Calculated properties

Within GGA-PBEsol, NiSc [Pm-3m, No. 221] is found to have a unit cell volume (Z = 1) of 30.42 Å³.
Within r2SCAN+rVV10, Bi2Y4AsSe [P2/m, No. 10] is found to have a unit cell volume (Z = 1) of 219.6 Å³.
La2Ag3AlSn4 [P-4m2] was studied in GGA-PBEsol, where its unit cell volume (10 atoms) equals 238.3 Å³ and its volume per atom equals 23.83 Å³.
Within r2SCAN+rVV10, SnIn2CdP4 [I-42m, No. 121] is found to have a unit cell volume of 405.4 Å³ and a number of atoms in the cell of 16.
IrRu2NbO8 [Cmm2, No. 35] was studied in DFT-LDA, where its unit cell volume equals 253.5 Å³ and its number of atoms in the cell equals 24.
ScGeAsO6 [P312, No. 149] was studied in r2SCAN+rVV10, where its unit cell volume (Z = 1) equals 91.71 Å³ and its volume per atom equals 10.19 Å³.
Within mBEEF, Zr3Cd2O8 [C2/m, No. 12] is found to have a unit cell volume of 373.8 Å³ and a number of atoms in the cell of 26.
RhRb3ClF5 [Cm, No. 8] was studied in GGA-PBEsol, where its unit cell volume (Z = 2) equals 474.7 Å³.